Calculations on rhombohedral Ba3SeF3 (R-3, no. 148) with r2SCAN+rVV10 yield a rms displacement at 298 K (Ba, c) of 0.102 Å, a rms displacement at 298 K (Ba, perpendicular to c) of 0.106 Å, a rms displacement at 298 K (Se, c) of 0.102 Å, a rms displacement at 298 K (Se, perpendicular to c) of 0.108 Å, a rms displacement at 298 K (F, c) of 0.120 Å and a rms displacement at 298 K (F, perpendicular to c) of 0.133 Å.
With r2SCAN meta-GGA, we obtain for tetragonal Zr2La2O5Se2 (I4/mmm, no. 139) a rms displacement at 298 K (La, c) of 0.088 Å, a rms displacement at 298 K (La, perpendicular to c) of 0.067 Å, a rms displacement at 298 K (Zr, c) of 0.069 Å, a rms displacement at 298 K (Zr, perpendicular to c) of 0.061 Å, a rms displacement at 298 K (O, c) of 0.092 Å and a rms displacement at 298 K (O, perpendicular to c) of 0.093 Å.
Calculations on monoclinic Sr2GeSe2S2 (P21/m, no. 11) with r2SCAN+rVV10 yield a rms displacement at 298 K (Sr, a) of 0.116 Å, a rms displacement at 298 K (Sr, b) of 0.149 Å, a rms displacement at 298 K (Sr, c) of 0.099 Å, a rms displacement at 298 K (Ge, a) of 0.095 Å, a rms displacement at 298 K (Ge, b) of 0.101 Å and a rms displacement at 298 K (Ge, c) of 0.099 Å.
Calculations on monoclinic SrBON (P21/c, no. 14) with r2SCAN meta-GGA yield a rms displacement at 298 K (Sr, a) of 0.087 Å, a rms displacement at 298 K (Sr, b) of 0.082 Å, a rms displacement at 298 K (Sr, c) of 0.093 Å, a rms displacement at 298 K (B, a) of 0.075 Å, a rms displacement at 298 K (B, b) of 0.073 Å and a rms displacement at 298 K (B, c) of 0.089 Å.
Calculations on rhombohedral K2ZrB2O6 (R-3m, no. 166) with r2SCAN meta-GGA yield a rms displacement at 298 K (K, c) of 0.129 Å, a rms displacement at 298 K (K, perpendicular to c) of 0.102 Å, a rms displacement at 298 K (Zr, c) of 0.095 Å, a rms displacement at 298 K (Zr, perpendicular to c) of 0.060 Å, a rms displacement at 298 K (B, c) of 0.092 Å and a rms displacement at 298 K (B, perpendicular to c) of 0.075 Å.
Calculations on GeSi (P-3m1) with r2SCAN meta-GGA yield a rms displacement at 298 K (Ge, c) of 0.076 Å, a rms displacement at 298 K (Ge, perpendicular to c) of 0.083 Å, a rms displacement at 298 K (Si, c) of 0.078 Å and a rms displacement at 298 K (Si, perpendicular to c) of 0.079 Å.
With r2SCAN meta-GGA, we obtain for Mg2BN2Br (C2/c) a rms displacement at 298 K (N, a) of 0.082 Å, a rms displacement at 298 K (N, b) of 0.088 Å, a rms displacement at 298 K (N, c) of 0.096 Å, a rms displacement at 298 K (Br, a) of 0.102 Å, a rms displacement at 298 K (Br, b) of 0.099 Å and a rms displacement at 298 K (Br, c) of 0.145 Å.
Calculations on orthorhombic CsIOF4 (Pnma, no. 62) with r2SCAN meta-GGA yield a rms displacement at 298 K (O, a) of 0.193 Å, a rms displacement at 298 K (O, b) of 0.202 Å, a rms displacement at 298 K (O, c) of 0.217 Å, a rms displacement at 298 K (F, a) of 0.234 Å, a rms displacement at 298 K (F, b) of 0.230 Å and a rms displacement at 298 K (F, c) of 0.214 Å.
Calculations on trigonal Hg2KRbAs2 (P-3m1, no. 164) with r2SCAN+rVV10 yield a rms displacement at 298 K (Rb, c) of 0.132 Å, a rms displacement at 298 K (Rb, perpendicular to c) of 0.150 Å, a rms displacement at 298 K (K, c) of 0.133 Å, a rms displacement at 298 K (K, perpendicular to c) of 0.149 Å, a rms displacement at 298 K (Hg, c) of 0.137 Å and a rms displacement at 298 K (Hg, perpendicular to c) of 0.120 Å.
Calculations on orthorhombic NH4CsF2 (Pnma, no. 62) with r2SCAN meta-GGA yield a rms displacement at 298 K (Cs, a) of 0.175 Å, a rms displacement at 298 K (Cs, b) of 0.149 Å, a rms displacement at 298 K (Cs, c) of 0.179 Å, a rms displacement at 298 K (N, a) of 0.173 Å, a rms displacement at 298 K (N, b) of 0.164 Å and a rms displacement at 298 K (N, c) of 0.174 Å.
With r2SCAN meta-GGA, we obtain for monoclinic potassium octahydrotriborate (P21/m, no. 11) a rms displacement at 298 K (K, a) of 0.213 Å, a rms displacement at 298 K (K, b) of 0.170 Å, a rms displacement at 298 K (K, c) of 0.224 Å, a rms displacement at 298 K (B, a) of 0.195 Å, a rms displacement at 298 K (B, b) of 0.175 Å and a rms displacement at 298 K (B, c) of 0.183 Å.
With r2SCAN meta-GGA, we obtain for HgZnS2 (Pna21) a rms displacement at 298 K (Hg, a) of 0.157 Å, a rms displacement at 298 K (Hg, b) of 0.153 Å, a rms displacement at 298 K (Hg, c) of 0.155 Å, a rms displacement at 298 K (Zn, a) of 0.117 Å, a rms displacement at 298 K (Zn, b) of 0.116 Å and a rms displacement at 298 K (Zn, c) of 0.118 Å.
Calculations on rhombohedral Ge5Te6 (R-3m, no. 166) with r2SCAN+rVV10 yield a rms displacement at 298 K (Ge, c) of 0.137 Å, a rms displacement at 298 K (Ge, perpendicular to c) of 0.116 Å, a rms displacement at 298 K (Te, c) of 0.117 Å and a rms displacement at 298 K (Te, perpendicular to c) of 0.098 Å.
Calculations on orthorhombic La4O4Se3 (Amm2, no. 38) with r2SCAN meta-GGA yield a rms displacement at 298 K (Se, a) of 0.127 Å, a rms displacement at 298 K (Se, b) of 0.093 Å and a rms displacement at 298 K (Se, c) of 0.095 Å.
With r2SCAN+U+rVV10, we obtain for orthorhombic Mn2RbCl5 (Cmcm, no. 63) a rms displacement at 298 K (Rb, a) of 0.123 Å, a rms displacement at 298 K (Rb, b) of 0.180 Å, a rms displacement at 298 K (Rb, c) of 0.149 Å, a rms displacement at 298 K (Mn, a) of 0.137 Å, a rms displacement at 298 K (Mn, b) of 0.121 Å and a rms displacement at 298 K (Mn, c) of 0.117 Å.
With r2SCAN+U, we obtain for GaV2O5 (C2/c) a rms displacement at 298 K (O, a) of 0.080 Å, a rms displacement at 298 K (O, b) of 0.085 Å and a rms displacement at 298 K (O, c) of 0.100 Å.
With r2SCAN meta-GGA, we obtain for TlCuHfSe3 (Cmcm) a rms displacement at 298 K (Tl, a) of 0.152 Å, a rms displacement at 298 K (Tl, b) of 0.167 Å, a rms displacement at 298 K (Tl, c) of 0.209 Å, a rms displacement at 298 K (Cu, a) of 0.137 Å, a rms displacement at 298 K (Cu, b) of 0.135 Å and a rms displacement at 298 K (Cu, c) of 0.116 Å.
With r2SCAN meta-GGA, we obtain for rhombohedral AgSr3SbO6 (R-3c, no. 167) a rms displacement at 298 K (Ag, c) of 0.069 Å, a rms displacement at 298 K (Ag, perpendicular to c) of 0.153 Å, a rms displacement at 298 K (Sr, c) of 0.082 Å, a rms displacement at 298 K (Sr, perpendicular to c) of 0.083 Å, a rms displacement at 298 K (Sb, c) of 0.059 Å and a rms displacement at 298 K (Sb, perpendicular to c) of 0.061 Å.
With r2SCAN meta-GGA, we obtain for orthorhombic In2GeS4 (Pnma, no. 62) a rms displacement at 298 K (S, a) of 0.114 Å, a rms displacement at 298 K (S, b) of 0.102 Å and a rms displacement at 298 K (S, c) of 0.111 Å.
With r2SCAN meta-GGA, we obtain for trigonal SnAlSbO6 (P-31c, no. 163) a rms displacement at 298 K (Al, c) of 0.066 Å, a rms displacement at 298 K (Al, perpendicular to c) of 0.054 Å, a rms displacement at 298 K (Sn, c) of 0.049 Å, a rms displacement at 298 K (Sn, perpendicular to c) of 0.051 Å, a rms displacement at 298 K (Sb, c) of 0.054 Å and a rms displacement at 298 K (Sb, perpendicular to c) of 0.046 Å.
With r2SCAN+rVV10, we obtain for Zn2TeSe (P-4m2) a rms displacement at 298 K (Zn, c) of 0.119 Å, a rms displacement at 298 K (Zn, perpendicular to c) of 0.120 Å, a rms displacement at 298 K (Te, c) of 0.101 Å, a rms displacement at 298 K (Te, perpendicular to c) of 0.102 Å, a rms displacement at 298 K (Se, c) of 0.103 Å and a rms displacement at 298 K (Se, perpendicular to c) of 0.101 Å.
Calculations on tetragonal CaRbAs (P4/nmm, no. 129) with r2SCAN+rVV10 yield a rms displacement at 298 K (Rb, c) of 0.147 Å, a rms displacement at 298 K (Rb, perpendicular to c) of 0.202 Å, a rms displacement at 298 K (Ca, c) of 0.137 Å, a rms displacement at 298 K (Ca, perpendicular to c) of 0.105 Å, a rms displacement at 298 K (As, c) of 0.125 Å and a rms displacement at 298 K (As, perpendicular to c) of 0.114 Å.
Calculations on hexagonal CuY3GeSe7 (P63, no. 173) with r2SCAN meta-GGA yield a rms displacement at 298 K (Se, c) of 0.103 Å and a rms displacement at 298 K (Se, perpendicular to c) of 0.093 Å.
With r2SCAN meta-GGA, we obtain for orthorhombic lanthanum orthophosphate (Cmcm, no. 63) a rms displacement at 298 K (O, a) of 0.110 Å, a rms displacement at 298 K (O, b) of 0.088 Å and a rms displacement at 298 K (O, c) of 0.106 Å.
Calculations on tetragonal sodium iron arsenide (P4/nmm, no. 129) with r2SCAN meta-GGA yield a rms displacement at 298 K (Na, c) of 0.121 Å, a rms displacement at 298 K (Na, perpendicular to c) of 0.125 Å, a rms displacement at 298 K (Fe, c) of 0.095 Å, a rms displacement at 298 K (Fe, perpendicular to c) of 0.091 Å, a rms displacement at 298 K (As, c) of 0.097 Å and a rms displacement at 298 K (As, perpendicular to c) of 0.087 Å.
With r2SCAN+U, we obtain for monoclinic Ga2NiTeO6 (C2/c, no. 15) a rms displacement at 298 K (Ni, a) of 0.078 Å, a rms displacement at 298 K (Ni, b) of 0.073 Å, a rms displacement at 298 K (Ni, c) of 0.071 Å, a rms displacement at 298 K (Ga, a) of 0.071 Å, a rms displacement at 298 K (Ga, b) of 0.080 Å and a rms displacement at 298 K (Ga, c) of 0.068 Å.
Calculations on barylite-1O (Be2BaSi2O7) with r2SCAN meta-GGA yield a rms displacement at 298 K (Ba, a) of 0.102 Å, a rms displacement at 298 K (Ba, b) of 0.090 Å, a rms displacement at 298 K (Ba, c) of 0.083 Å, a rms displacement at 298 K (Be, a) of 0.073 Å, a rms displacement at 298 K (Be, b) of 0.075 Å and a rms displacement at 298 K (Be, c) of 0.073 Å.
With r2SCAN meta-GGA, we obtain for BiSc2RuO8 (Cmmm) a rms displacement at 298 K (Ru, a) of 0.057 Å, a rms displacement at 298 K (Ru, b) of 0.054 Å, a rms displacement at 298 K (Ru, c) of 0.048 Å, a rms displacement at 298 K (O, a) of 0.082 Å, a rms displacement at 298 K (O, b) of 0.089 Å and a rms displacement at 298 K (O, c) of 0.072 Å.
Calculations on orthorhombic PdCsCl3 (Ibam, no. 72) with r2SCAN+rVV10 yield a rms displacement at 298 K (Cl, a) of 0.131 Å, a rms displacement at 298 K (Cl, b) of 0.146 Å and a rms displacement at 298 K (Cl, c) of 0.295 Å.
With r2SCAN+rVV10, we obtain for Cs2MnSnTe4 (Fddd) a rms displacement at 298 K (Sn, a) of 0.133 Å, a rms displacement at 298 K (Sn, b) of 0.158 Å, a rms displacement at 298 K (Sn, c) of 0.154 Å, a rms displacement at 298 K (Te, a) of 0.151 Å, a rms displacement at 298 K (Te, b) of 0.187 Å and a rms displacement at 298 K (Te, c) of 0.167 Å.
Calculations on arsenopyrite-type RuAsS with r2SCAN meta-GGA yield a rms displacement at 298 K (Ru, a) of 0.049 Å, a rms displacement at 298 K (Ru, b) of 0.049 Å, a rms displacement at 298 K (Ru, c) of 0.049 Å, a rms displacement at 298 K (As, a) of 0.058 Å, a rms displacement at 298 K (As, b) of 0.056 Å and a rms displacement at 298 K (As, c) of 0.059 Å.
Calculations on orthorhombic V3O5F (Pmn21, no. 31) with r2SCAN+U yield a rms displacement at 298 K (V, a) of 0.057 Å, a rms displacement at 298 K (V, b) of 0.066 Å, a rms displacement at 298 K (V, c) of 0.066 Å, a rms displacement at 298 K (O, a) of 0.070 Å, a rms displacement at 298 K (O, b) of 0.078 Å and a rms displacement at 298 K (O, c) of 0.078 Å.